Computed values

DFT (r2SCAN) run on Fe10GaAl5 (space group I422) finished: volume scaling exponent of the magnetic moment = 0.71, incompressibility K = 138 GPa
DFT (r2SCAN) run on CrPd2Si3 (space group Pmc21) finished: volume scaling exponent of the magnetic moment = 4.52, incompressibility K = 177 GPa
DFT (r2SCAN) run on Ti2ZnGa (space group P4/mmm) finished: volume scaling exponent of the magnetic moment = 0.73
DFT (r2SCAN) run on tetragonal RhPd₂Pt₃ (space group No. 123) finished: volume scaling exponent of the magnetic moment = 11.2, incompressibility K = 217 GPa
DFT (r2SCAN) run on LaNi4Rh (space group Cmmm) finished: volume scaling exponent of the magnetic moment = 1.75, incompressibility K = 152 GPa
r2SCAN+U run on Sr3NiGe2O8 (space group P-3m1) finished: volume scaling exponent of the magnetic moment = -0.01, incompressibility K = 104 GPa
DFT (r2SCAN) run on Ni4Pt3 (space group I4/mmm) finished: volume scaling exponent of the magnetic moment = 1.07, incompressibility K = 230 GPa
DFT (r2SCAN) run on orthorhombic Nd₃Ir (space group No. 62) (remark: 4f moments left out) finished: volume scaling exponent of the magnetic moment = 5.57, incompressibility K = 48.4 GPa
DFT (r2SCAN) run on monoclinic palladium(III) oxide (Pd₂O₃) (space group No. 12) finished: volume scaling exponent of the magnetic moment = 1.67, incompressibility K = 178 GPa
DFT (r2SCAN) run on Sr3RuO6 (space group P21/c) finished: volume scaling exponent of the magnetic moment = 0.15, incompressibility K = 115 GPa
DFT (r2SCAN) run on tetragonal Fe₂PdPt (space group No. 123) finished: volume scaling exponent of the magnetic moment = 0.33, incompressibility K = 199 GPa
DFT (r2SCAN) run on cubic Sr₂Pt₃O₉ (space group No. 197) finished: volume scaling exponent of the magnetic moment = 0.03, incompressibility K = 70.4 GPa
DFT (r2SCAN) run on Zr2Co2In (space group P4/mbm) finished: volume scaling exponent of the magnetic moment = 1.32, incompressibility K = 122 GPa
DFT (r2SCAN) run on cubic Sc₆CBi₂ (space group No. 225) finished: volume scaling exponent of the magnetic moment = 1.03, incompressibility K = 74.0 GPa
DFT (r2SCAN) run on rhombohedral Sc₄CoPdCu₂ (space group No. 166) finished: volume scaling exponent of the magnetic moment = 1.93, incompressibility K = 100 GPa